Calculated properties

At the LDA level, gallium(II) oxide (GaO) in Imm2, no. 44 shows a unit cell volume (Z = 4) of 120.8 Å³.
According to r²SCAN, calcite-type aluminium orthoborate in R-3c, no. 167 has a unit cell volume (hexagonal axes) of 237.3 Å³, a number of formula units Z of 6 and a volume per atom of 7.910 Å³.
According to GGA-PBEsol, CdMg₂O₈SnZn₄ in P1, no. 1 has a conventional cell volume of 207.8 Å³, a number of formula units Z of 1 and a volume per atom of 12.99 Å³.
At the r²SCAN level, Al₂NiTa in I4/mmm, no. 139 shows a volume of the unit cell (8 atoms) of 116.2 Å³.
At the rVV10 level, S₂Te₂VW in P-6m2, no. 187 shows a unit cell volume of 130.8 Å³ and a number of formula units Z of 1.
According to GGA-PBEsol, Cu2ZnGeTe4 in Aem2 has a cell volume of 858.2 Å³, a number of atoms in the cell of 32 and a volume per atom of 26.82 Å³.
According to r²SCAN, CCuS₂W₂ in P3m1, no. 156 has a volume of the unit cell (Z = 1) of 85.76 Å³.
At the MACE-MPA-0 (machine-learned potential) level, Li₇O₆Sb in R3, no. 146 shows a unit cell volume (hexagonal axes) of 403.8 Å³, a number of formula units Z of 3 and a volume per atom of 9.615 Å³.
At the r²SCAN+rVV10 level, C10H6ClNO2 in P21/c shows a conventional cell volume of 852.0 Å³, a number of atoms in the cell of 80 and a volume per atom of 10.65 Å³.
At the GGA-PBEsol level, L10 NiZn shows a volume of the conventional unit cell (Z = 1) of 23.03 Å³.
At the LDA level, AlNiTi in Amm2, no. 38 shows a unit-cell volume (Z = 8) of 317.6 Å³.
At the GGA-PBE level, AlIn₂N₃ in P6₃mc, no. 186 shows a conventional cell volume (12 atoms) of 172.4 Å³.
According to HSE06+D3, Au2SiTe3 in Cmc21 has a unit cell volume (Z = 4) of 754.2 Å³ and a volume per atom of 31.43 Å³.
At the GGA-PBEsol level, AgAlSe₄Si in I-4, no. 82 shows a unit cell volume of 332.0 Å³ and a number of atoms in the cell of 14.
At the r²SCAN level, MnPtRh₃ in P2₁/m, no. 11 shows a conventional cell volume (10 atoms) of 140.5 Å³.
At the GGA-PBEsol level, NbB4 in P63/mmc shows a cell volume (Z = 2) of 86.55 Å³.
According to r²SCAN, NaHg2GaS4 in I-42m has a unit cell volume (Z = 2) of 391.7 Å³.
According to PBE0, AsCsMoO₆ in Fddd, no. 70 has a cell volume (144 atoms) of 2434 Å³ and a volume per atom of 16.90 Å³.
At the LDA level, luzonite-type InGa3P4 in P-43m shows a unit cell volume of 169.2 Å³ and a number of formula units Z of 1.
At the r²SCAN level, AlGaY in P-6m2, no. 187 shows a unit-cell volume of 64.17 Å³ and a number of formula units Z of 1.
According to PET-OMat-S (machine-learned potential), chalcopyrite silver aluminum ditelluride has a volume of the unit cell of 503.5 Å³, a number of atoms in the cell of 16 and a volume per atom of 31.47 Å³.
At the HSE06 level, D019 WIr3 in P63/mmc shows a unit cell volume (8 atoms) of 113.9 Å³.
According to r²SCAN+U, CaFe₂Na₃O₁₂P₃ in C2/c, no. 15 has a volume of the unit cell of 1011 Å³ and a number of atoms in the cell of 84.
According to MEAM (force field), ω-titanium has a volume of the conventional unit cell (3 atoms) of 53.24 Å³ and a volume per atom of 17.75 Å³.